| Crystal | Space group | Theory | Result |
|---|---|---|---|
| CrNi12Ga3 | P4/mmm, no. 123 | DFT-r2SCAN | C11 282 GPa; C12 161 GPa; C13 164 GPa; C33 277 GPa; C44 134 GPa; C66 133 GPa |
| Y2Si3 | Cmcm | DFT-r2SCAN | C44 32.4 GPa; C55 82.0 GPa; C66 61.2 GPa |